Mg2CdTe3 (Cc); r2SCAN+rVV10 (remark: without LO-TO splitting); top optical phonon: 268 cm-1
InS (indium monosulfide) (Pnnm, no. 58); r²SCAN; Frohlich mass (hole): 0.62 m_e; Frohlich mass (electron): 0.40 m_e
CaCu2Ga3 (P6/mmm, no. 191); HSE03; density of states within about 0.2 eV of the Fermi level: 0.239 states/eV per atom
Bi3SbSe6 (P21/m, no. 11); G0W0 with spin-orbit coupling; theoretical band gap: 1.0 eV
GaBN2 (Cm, no. 8); mTASK; theoretical band gap: 4.5 eV
W2RhAl (I4/mmm, no. 139); GGA-PBEsol; lowest optical phonon at the zone centre (negative if imaginary): 128.6 cm⁻¹
Fe6CoIr (Cmmm, no. 65); r²SCAN; colour CIELAB (L*): 78; colour CIELAB (a*): 0.00; colour CIELAB (b*): 1; colour CIELAB (C*): 1
La4SnGeTe2 (P2/m, no. 10); r2SCAN+rVV10; plasma frequency: 1.08 eV; rms Fermi velocity: 3.57 ×10⁵ m/s; resistivity times mean free path: 163 ×10⁻¹⁶ Ω m²; lowest plasma frequency: 0.98 eV; highest plasma frequency: 1.20 eV; resistivity times mean free path along best axis: 144 ×10⁻¹⁶ Ω m²
(101)-oriented Be2Ge2As3P surface (C2, no. 5); r²SCAN; surface energy: 1.0 J/m2
GaAl3N2P2 (P3m1, no. 156), +4.5% biaxial strain parallel to (0001), zero out-of-plane strain; GGA-PBEsol; theoretical band gap: 0.0 eV
SrCaMgSbAs (Cmc21, no. 36), O_Sb, Δμ at the growth limit of lowest defect ΔH_f; r2SCAN+rVV10 with HSE06 band edges; formation energy with Fermi level at valence band top (charge +1): 2.03 eV; formation energy with Fermi level at valence band top (charge 0): 3.23 eV; formation energy with Fermi level at valence band top (charge -1): 4.73 eV
CsB3O5 (cesium triborate) (P212121, no. 19); r²SCAN (remark: without LO-TO splitting); top optical phonon: 1521 cm-1
BaCa2 (C2/m, no. 12); r²SCAN; plasma frequency: 1.55 eV; rms Fermi velocity: 2.76 ×10⁵ m/s; resistivity times mean free path: 63.3 ×10⁻¹⁶ Ω m²; lowest plasma frequency: 1.18 eV; highest plasma frequency: 2.09 eV; resistivity times mean free path along best axis: 39.6 ×10⁻¹⁶ Ω m²
HfAgZn2 (Cmcm, no. 63); r²SCAN; mean Bader charge (Hf): 1.53 e; mean Bader charge (Ag): -0.96 e; mean Bader charge (Zn): -0.28 e
Lu3Ga5O12 garnet, N_O, Δμ at the growth limit of lowest defect ΔH_f; r2SCAN with HSE06 band edges; formation energy with Fermi level at valence band top (charge +3): -1.50 eV; formation energy with Fermi level at valence band top (charge +2): -0.55 eV; formation energy with Fermi level at valence band top (charge +1): 1.10 eV; formation energy with Fermi level at valence band top (charge 0): 2.77 eV; formation energy with Fermi level at valence band top (charge -1): 5.20 eV
Bi3FeO6 (Cmc21, no. 36); HSE; sizes of the largest moments within atomic spheres (Fe): 3.75 μB; sizes of the largest moments within atomic spheres (O): 0.19 μB
SrMn2N3 (Cmcm, no. 63), -2.25% equibiaxial strain in (010); PBEsol+DMFT; largest lasting moment of a d shell in the paramagnet: 0.612 μB; largest instantaneous moment of a d shell: 1.985 μB; mass enhancement of the quasiparticles: 1.646
cubic BaF2(110) on a tetragonal IrO2(100) substrate; r2SCAN+rVV10 (remark: an idealized interface; this method failed its lab check); inverse interface capacitance with frozen ions: 8.2 m²/F; added equivalent oxide thickness with frozen ions: 2.8 Å
K3La(AsO4)2 (P21, no. 4); r²SCAN; electrons per atom (filled shells, K 3p): 6.0; band centre from the valence band top (filled shells, K 3p): -11.31 eV; electrons per atom (filled shells, La 5d): 1.1; band centre from the valence band top (filled shells, La 5d): -2.64 eV; electrons per atom (filled shells, La 4f): 0.2; band centre from the valence band top (filled shells, La 4f): -1.57 eV
non-crystalline (Ti0.9Si0.1)O2; r2SCAN+rVV10 (remark: a learned potential made the glass); harmonic heat capacity (500 K): 0.833 J/(g K); harmonic heat capacity (600 K): 0.867 J/(g K)
Li2(OH)I (Pnma, no. 62), Ho_Li, Δμ at the growth limit of lowest defect ΔH_f; r2SCAN with HSE06 band edges; formation energy with Fermi level in mid gap: 4.82 eV
Ba4LaCrTi4O15 (Cmmm); r2SCAN+U; electrons per atom (filled shells, Cr 3d): 4.1; band centre from the valence band top (filled shells, Cr 3d): -2.12 eV; electrons per atom (filled shells, Ti 3d): 1.9; band centre from the valence band top (filled shells, Ti 3d): -3.72 eV; electrons per atom (filled shells, O 2p): 5.1; band centre from the valence band top (filled shells, O 2p): -2.74 eV
VMnIr6 (P4/mmm); r²SCAN; sizes of spin moments (with spin-orbit coupling, V): 0.46 μB; sizes of spin moments (with spin-orbit coupling, Mn): 3.50 μB; sizes of spin moments (with spin-orbit coupling, Ir): 0.13 μB; net spin moment (with spin-orbit coupling): 3.08 μB per formula unit
(110)-oriented Mn5Ge surface (Cmmm, no. 65), Mn-terminated, with Mn and Ge beneath; r²SCAN; work function: 3.6 eV
InAlSTe (Pm, no. 6); r2SCAN0; theoretical band gap: 1.9 eV
C3H6Cl4CuN2O (P21/c, no. 14); HSE; theoretical band gap: 3.1 eV
C15H10MnO7 (C2/c, no. 15); r2SCAN+rVV10; electrons per atom (filled shells, Mn 3d): 5.2; band centre from the valence band top (filled shells, Mn 3d): -1.63 eV; electrons per atom (filled shells, H 1s): 0.5; band centre from the valence band top (filled shells, H 1s): -7.10 eV; electrons per atom (filled shells, C 2p): 2.5; band centre from the valence band top (filled shells, C 2p): -5.61 eV
SrPd6Sn4 (P-6m2, no. 187); r²SCAN; width of hyperbolic range: 0.00 eV; mean interband ε2 from 800 to 2500 nm: 44
Sc6PTe5 (C2/m, no. 12); r²SCAN; plasma frequency: 1.80 eV; rms Fermi velocity: 2.36 ×10⁵ m/s; resistivity times mean free path: 38.7 ×10⁻¹⁶ Ω m²; lowest plasma frequency: 1.65 eV; highest plasma frequency: 1.96 eV; resistivity times mean free path along best axis: 32.6 ×10⁻¹⁶ Ω m²
YbTc2O8 (P-3m1, no. 164); r2SCAN+rVV10; unscreened plasma energy of free electrons: 0.66 eV; least unscreened plasma energy over polarisations: 0.56 eV; lowest plasmon: 8.85 eV; sunlight absorbed by an opaque piece: 84 %; daylight through a 10 nm film: 91 %; width of hyperbolic range: 0.00 eV
MgZnO2 (P3m1, no. 156), O_i; HSE; transition level above valence band (+1/0): 0.64 eV; transition level below conduction band (+1/0): 2.90 eV; transition level above valence band (0/-2): 3.00 eV; transition level below conduction band (0/-2): 0.54 eV
Rb2LiPuBr5 (Cmc21, no. 36); r2SCAN+U; sizes of spin moments (with spin-orbit coupling, Pu): 5.38 μB; net spin moment (with spin-orbit coupling): 5.86 μB per formula unit